{"formula": "intermetallic TaW", "sg": "No. 65", "xc": "r²SCAN", "unit cell volume (4 atoms) [Å³]": 67.13, "volume per atom [Å³]": 16.78}
{"formula": "intermetallic SrPd2Al2", "sg": "No. 139", "xc": "r²SCAN", "unit cell volume (Z = 2) [Å³]": 201.7}
{"formula": "intermetallic Ti4Al2Bi", "sg": "No. 123", "xc": "r²SCAN", "unit cell volume [Å³]": 502.0, "number of atoms in the cell": 28}
{"formula": "rock-salt lanthanum monophosphide", "sg": "No. 225", "xc": "LDA", "unit cell volume (Z = 4) [Å³]": 209.5, "volume per atom [Å³]": 26.18}
{"formula": "Ag8SnSe6", "sg": "Pmn21", "xc": "BLYP", "remark": "it relaxed far from the starting structure", "unit cell volume [Å³]": 809.4, "number of formula units Z": 2}
{"formula": "Mg8ZnN6 (magnesium zinc nitride)", "sg": "No. 69", "xc": "r²SCAN", "unit cell volume [Å³]": 982.2, "number of formula units Z": 4}
{"formula": "wurtzite boron monophosphide", "xc": "LDA", "unit cell volume (Z = 2) [Å³]": 45.30, "volume per atom [Å³]": 11.33}
{"formula": "Ru4GeSi3", "sg": "No. 146", "xc": "SevenNet-0 (machine-learned potential)", "unit cell volume (hexagonal axes) [Å³]": 327.2, "number of formula units Z": 3, "volume per atom [Å³]": 13.63}
{"formula": "Pd4SnSb12 (palladium tin antimonide)", "sg": "No. 204", "xc": "r2SCAN+rVV10", "unit cell volume [Å³]": 854.8, "number of formula units Z": 2}
{"formula": "Bi2O2Se (bismuth oxyselenide)", "sg": "No. 139", "xc": "r2SCAN0", "unit cell volume [Å³]": 182.0, "number of formula units Z": 2, "volume per atom [Å³]": 18.20}
{"formula": "intermetallic TiCo2Al", "sg": "No. 123", "xc": "GGA-PBE", "unit cell volume (4 atoms) [Å³]": 49.61}
{"formula": "AlCd2SbSe2", "sg": "No. 31", "xc": "HSE", "unit cell volume [Å³]": 347.5, "number of formula units Z": 2}